Q: What does HSE06 give for Mg2Pd3Ga (space group P-3m1)?
A: The conventional cell volume (6 atoms) is 91.53 Å³.

Q: What does LDA give for TaMo3Te8 (space group P-6m2)?
A: The conventional cell volume is 296.5 Å³, the number of formula units Z is 1 and the volume per atom is 24.71 Å³.

Task: estimate the PBE result for caesium lead fluoride (space group Amm2).
Answer: conventional cell volume 464.2 Å³ and number of formula units Z 4

Task: estimate the MEAM (force field) result for MnFe4Co (space group P3m1).
Answer: conventional cell volume 70.43 Å³ and number of atoms in the cell 6